Compound, Space group, Functional, a-axis thermal pressure coefficient at 300 K [MPa/K], Temperature derivative of thermal pressure in the b direction at 300 K [MPa/K], ∂Pc/∂T at constant strain at 300 K [MPa/K]
rhombohedral perovskite LaCuO₃, -, r2SCAN meta-GGA, 4.2, 4.2, 6.9
Zr2Si, I4/mcm, r2SCAN meta-GGA, 2.4, 2.4, 3.5
ZnGaAlO₄, "Imma, orthorhombic", r2SCAN meta-GGA, 3.7, 3.7, 3.8
ScAlN2, Pmc21, r2SCAN meta-GGA, 2.1, 2.0, 1.5